DFT results

## Na2CuGaP2 in Ibam, no. 72
r2SCAN+rVV10 results
magnetic moment: 0.00 μB/atom